{"compound": "orthorhombic CaHg2Cd2S5", "space_group": "Imm2, orthorhombic", "method": "r2SCAN", "volume of the conventional unit cell (20 atoms) [Å³]": 533.9}
{"compound": "monoclinic HfGeSiN4", "space_group": "Pm, monoclinic", "method": "MACE-MPA-0 (machine-learned potential)", "volume of the conventional unit cell [Å³]": 185.5, "number of formula units Z": 2}
{"compound": "orthorhombic GaAl3N2Sb2", "space_group": "Cmm2, orthorhombic", "method": "HSE06", "unit cell volume [Å³]": 301.2, "number of atoms in the cell": 16, "volume per atom [Å³]": 18.83}
{"compound": "trigonal Al3As2Sb", "space_group": "P3m1, trigonal", "method": "r2SCAN", "unit-cell volume (Z = 1) [Å³]": 150.0}
{"compound": "orthorhombic tantalum nitride", "space_group": "Cmcm, orthorhombic", "method": "OFR2", "volume of the unit cell [Å³]": 85.77, "number of atoms in the cell": 8, "volume per atom [Å³]": 10.72}
{"compound": "rhombohedral zinc silicon nitride", "space_group": "R-3m, rhombohedral", "method": "LDA", "cell volume V (hexagonal axes) [Å³]": 100.3, "number of atoms in the cell": 12}
{"compound": "trigonal Ta2NbSi2C5", "space_group": "P3m1, trigonal", "method": "PET-MAD-S 1.6 (machine-learned potential)", "volume of the unit cell (Z = 1) [Å³]": 126.0}
{"compound": "monoclinic Co3PtNi4Si4", "space_group": "Pm, monoclinic", "method": "SevenNet-0 (machine-learned potential)", "unit-cell volume (12 atoms) [Å³]": 136.5}
{"compound": "monoclinic Ru2Ir", "space_group": "Cm, monoclinic", "method": "r2SCAN", "unit-cell volume [Å³]": 164.6, "number of formula units Z": 4}
{"compound": "Y2Ni4GeP3", "space_group": "P-4m2", "method": "r2SCAN", "unit cell volume (Z = 1) [Å³]": 144.6, "volume per atom [Å³]": 14.46}
{"compound": "hexagonal MoReSe4", "space_group": "P-6m2, hexagonal", "method": "rev-vdW-DF2", "unit cell volume (Z = 1) [Å³]": 121.6}
{"compound": "orthorhombic La2Fe3Sn5", "space_group": "Pmma, orthorhombic", "method": "r2SCAN", "cell volume [Å³]": 1880, "number of formula units Z": 8}